Computed values

MnSnF6 [P-1] | DFT (PBEsol) | magnetic moment 0.00 μB per formula unit
La2Pb3 [P-1] | r2SCAN meta-GGA | magnetic moment 0.00 μB/formula unit
CdGe3O7 [C2] | HSE06 hybrid DFT | net moment 0.00 μB/formula unit
PdNi2 [Immm] | r2SCAN meta-GGA | M_tot 1.92 μB per formula unit
TiVC2 [Fd-3m] | r2SCAN meta-GGA | magnetic moment 0.00 μB per formula unit
C6H6O4N2S [Cc] | r²SCAN+D4 | total magnetic moment 0.00 μB/formula unit
ZnO2 (zinc dioxide) [Pa-3] | r2SCAN meta-GGA | total magnetic moment per formula unit 0.00 μB
Rb2Na4Zn2O5 [C2/m] | r2SCAN meta-GGA | magnetic moment 0.00 μB/formula unit
UAl3 (uranium trialuminide) [Pm-3m] | DFT (PBE) (remark: in its own antiferromagnetic order) | magnetic moment 0.00 μB per formula unit
Sr7CuZr8(BO3)16 [P1] | r²SCAN0 (remark: the magnetic order is undecided) | magnetic moment 1.00 μB per formula unit
Cr8Hf7VF48 [I4/mmm] | r²SCAN+U (remark: the magnetic order is undecided) | total magnetic moment per formula unit 2.41 μB
FeB-type manganese monoboride | vdW-DF-cx | magnetic moment 1.73 μB/formula unit
MnSb2F8 [P2_1/c] | PBE+U (remark: another spin order may be lower) | magnetic moment per formula unit 5.00 μB
PuCoGa5 [P4/mmm] | r2SCAN meta-GGA | net moment per formula unit 0.00 μB
CuInSiSe4 [I-4] | r²SCAN+rVV10 | total spin moment 0.00 μB/formula unit
KTiSSe [Pmm2] | DFT (PBEsol) (remark: another spin order may be lower) | M_tot 1.01 μB per formula unit
Eu2STe [P4/mmm] | DFT (PBE) (remark: another spin order may be lower) | magnetic moment 13.97 μB per formula unit
FeGa [Pm-3m] | DFT (PBEsol) | magnetic moment 0.67 μB/formula unit
Pb2SnF6 [P2_1/c] | r²SCAN+rVV10 | total magnetic moment 0.00 μB/formula unit
LiClO2 [P42/ncm] | r²SCAN+rVV10 | total spin moment 0.00 μB per formula unit
BiSnCl5 [P21/c] | r²SCAN+rVV10 | magnetic moment 0.00 μB per formula unit
RbPbCl3 (rubidium lead trichloride) [Pnma] | r²SCAN+rVV10 | magnetic moment 0.00 μB per formula unit
CoNi3Cu2 [P2/m] | MS-B86bl (remark: another spin order may be lower) | net magnetic moment per f.u. 3.46 μ_B
LuI2Br [C2/m] | r²SCAN+rVV10 | total spin moment 0.00 μB/formula unit